tetragonal MnPo$_5$Zn$_4$ in I-4
functional: r2SCAN+rVV10
energy above the convex hull: 14 meV/atom
energy of cohesion: 2.50 eV/atom
D$_{calc}$: 7.14 g cm⁻³
SOC-corrected formation energy: -0.159 eV/atom

hexagonal O$_{19}$Ta$_6$Th$_2$ in P6$_3$/mcm
functional: r²SCAN
energy above the convex hull: 33 meV/atom
energy of cohesion: 7.52 eV/atom
D$_{calc}$: 8.71 g cm⁻³
SOC-corrected formation energy: -3.313 eV/atom

Na3TiF7 in Cm
functional: r²SCAN
energy above the convex hull: 48 meV/atom
energy of cohesion: 4.60 eV/atom
D$_{calc}$: 2.98 g cm⁻³

triclinic Br$_2$PdS$_4$Se$_2$ in P-1
functional: r2SCAN+rVV10
energy above the convex hull: 35 meV/atom
energy of cohesion: 2.93 eV/atom
D$_{calc}$: 4.02 g cm⁻³

monoclinic As$_2$FSr$_3$ in C2/c
functional: r2SCAN+rVV10
energy above the convex hull: 82 meV/atom
energy of cohesion: 4.15 eV/atom
D$_{calc}$: 4.32 g cm⁻³

triclinic CoOs(NH$_3$)$_6$(SCN)$_6$ in P-1
functional: r2SCAN+rVV10
energy above the convex hull: 147 meV/atom
energy of cohesion: 4.19 eV/atom
D$_{calc}$: 2.33 g cm⁻³
SOC-corrected formation energy: -0.151 eV/atom

rhombohedral Ca$_3$FeLiO$_6$ in R-3c
functional: r2SCAN+U
energy above the convex hull: 0.0 meV/atom
D$_{calc}$: 3.73 g cm⁻³

triclinic BaCu$_2$SSe$_3$Sn in P1
functional: r2SCAN+rVV10
energy above the convex hull: 35 meV/atom
energy of cohesion: 4.01 eV/atom
D$_{calc}$: 5.27 g cm⁻³
SOC-corrected formation energy: -0.862 eV/atom

Cs4MgCdPb2 in C2/m
functional: r²SCAN
energy above the convex hull: 0.0 meV/atom
energy of cohesion: 1.66 eV/atom
D$_{calc}$: 4.65 g cm⁻³
SOC-corrected formation energy: -0.283 eV/atom

RbTa3O6(TeO3)2 in Pbcm
functional: r²SCAN
energy above the convex hull: 0.0 meV/atom
energy of cohesion: 5.92 eV/atom
D$_{calc}$: 6.83 g cm⁻³
SOC-corrected formation energy: -2.397 eV/atom

monoclinic C$_2$GdLiN$_4$ in P2$_1$/m
functional: r²SCAN
energy above the convex hull: 11 meV/atom
energy of cohesion: 5.84 eV/atom
D$_{calc}$: 4.35 g cm⁻³

Sc2Se2S in Immm
functional: r²SCAN
energy above the convex hull: 35 meV/atom
energy of cohesion: 5.22 eV/atom
D$_{calc}$: 4.01 g cm⁻³